Q: What does HSE06 give for the (100) surface of Ga3NAsSb (Imm2) (11.2 Å film)?
A: The surface ionization energy is 4.6 eV.

Task: estimate the r2SCAN result for triclinic NaPTeO5(10-1) (P-1, #2) (Na termination above O, from the bulk band edges).
Answer: surface ionization energy 5.0 eV

Task: estimate the PBEsol result for the (110) surface of InGaAsSb (P2221) (17.3 Å film).
Answer: surface ionization energy 4.6 eV

Task: estimate the r2SCAN result for orthorhombic Ba3TeS2(001) (Pnma, #62).
Answer: surface ionization energy 4.4 eV

Q: What does r2SCAN+rVV10 give for orthorhombic Cs3AsSe4(001) (Pnma, #62) (Se termination above 2 Cs, from the bulk band edges)?
A: The surface ionization energy is 4.3 eV.

Task: estimate the r2SCAN result for orthorhombic CaO2(100) (Pna21, #33) (10.5 Å thick).
Answer: surface ionization energy 4.4 eV

Q: What does HSE06 give for the (100) surface of BaTeSe3 (Pnma) (ending in Te over 3 Se, from the bulk band edges)?
A: The surface ionization energy is 5.1 eV.

Q: What does HSE06 give for hexagonal Na2OsO4(10-10) (P-62m, #189) (O termination above O and NaOs, from the bulk band edges)?
A: The surface ionization energy is 6.7 eV.

Q: What does HSE06 give for double perovskite Sr2YTaO6(010) (O termination above O and SrO, from the bulk band edges)?
A: The surface ionization energy is 7.2 eV.

Q: What does r2SCAN give for tetragonal Hg2CdZnS4(001) (I-42m, #121)?
A: The surface ionization energy is 5.9 eV.

Q: What does r2SCAN give for monoclinic Mg2NiNb2O8(100) (C2/c, #15)?
A: The surface ionization energy is 5.9 eV.

Q: What does r2SCAN+rVV10 give for trigonal Cs2CeCl6(0001) (P-3m1, #164) (Cs termination above 3 Cl, from the bulk band edges)?
A: The surface ionization energy is 7.2 eV.

Q: What does r2SCAN give for a sheet of ZrTiS2Se2 (remark: doubtful)?
A: The ionization potential is 5.6 eV.

Q: What does HSE06 give for the (11-20) surface of NiTiO3 (R3c) (ending in O over O and O, from the bulk band edges)?
A: The surface ionization energy is 7.8 eV.

Q: What does HSE06 give for triclinic Mg2B2O5(10-1) (O termination above Mg, from the bulk band edges)?
A: The surface ionization energy is 7.5 eV.

Q: What does r2SCAN give for cubic Ag2Se(100) (I4132, #214)?
A: The surface ionization energy is 5.5 eV.

Q: What does r2SCAN+rVV10 give for the (301) surface of HgZn4Se5 (C2)?
A: The surface ionization energy is 5.9 eV.

Task: estimate the HSE06 result for normal spinel Mg2TiO4(111) (half a layer of Mg termination above 4 O, from the bulk band edges).
Answer: surface ionization energy 5.9 eV

Q: What does HSEsol give for trigonal PbAl2ZrO6(10-10) (P-3m1, #164) (11.9 Å thick)?
A: The surface ionization energy is 5.6 eV.

Task: estimate the r2SCAN result for the (111) surface of CaRuO4 (Pbcn).
Answer: surface ionization energy 5.9 eV

Task: estimate the HSE06 result for monoclinic Ba4Mg(CN2)4F2(001) (P21/c, #14) (N (out of BaN2) termination above C, BaN and MgF2, from the bulk band edges).
Answer: surface ionization energy 5.5 eV

Q: What does PBEsol give for monoclinic Mg3S2Se(010) (Cc, #9) (18.3 Å thick)?
A: The surface ionization energy is 6.4 eV.

Task: estimate the PBEsol result for the (001) surface of AlSiP3 (Pnma) (9.1 Å film).
Answer: surface ionization energy 5.2 eV

Task: estimate the HSE06 result for trigonal Mg2ZnO3(10-12) (P-3m1, #164) (Mg2ZnO3 termination above Mg2ZnO3, from the bulk band edges).
Answer: surface ionization energy 6.0 eV

Q: What does PBEsol give for a two-dimensional structure of PbFCl?
A: The ionization potential is 7.2 eV.

Task: estimate the HSE06 result for bixbyite Gd2O3(110) (Gd4O6 termination above GdO2, from the bulk band edges).
Answer: surface ionization energy 5.5 eV

Q: What does r2SCAN give for orthorhombic InAl3N4(010) (Pmn21, #31)?
A: The surface ionization energy is 5.3 eV.

Task: estimate the r2SCAN result for monoclinic Ca2Bi2O2S3(20-1) (C2/m, #12) (S termination above Bi, from the bulk band edges).
Answer: surface ionization energy 5.1 eV

Task: estimate the r2SCAN result for orthorhombic Mg3V2O8(110) (Cmce, #64) (O termination above half a layer of O and MgVO, from the bulk band edges).
Answer: surface ionization energy 8.2 eV

Task: estimate the r2SCAN result for triclinic Ba2Th3O8(10-2) (P-1, #2).
Answer: surface ionization energy 4.5 eV

Task: estimate the r2SCAN result for the (010) surface of BiPO4 (P21/m) (ending in O over BiPO2, from the bulk band edges).
Answer: surface ionization energy 7.8 eV

Q: What does optB88-vdW give for tetragonal NaBaAgSnSe4(100) (I-4, #82) (7.4 Å thick)?
A: The surface ionization energy is 5.7 eV.